Computed values

We ran DFT (r2SCAN) on AlGa2Co (space group Cmcm, #63) and found that its atomic volume is 13.9 Å3/atom.

When InCd2LiTe4 (space group Pmn21, #31) is calculated with hybrid DFT (HSE06), the computed E_gap is 1.98 eV.

When NiHfGe (space group F-43m, #216) is calculated with r2SCAN+rVV10, the ρ is 10.54 g/cm³, the energy relative to the most stable decomposition products is -88 meV/atom and the cohesive energy is 6.03 eV/atom.

We ran DFT-LDA on SnCaS2 (space group P4/mmm, #123) (+1.5% biaxial strain in the (001) plane) and found that its E_strain is 5.125 meV/atom and its mean in-plane stress σ_∥ (positive = tensile) is 2.330 GPa.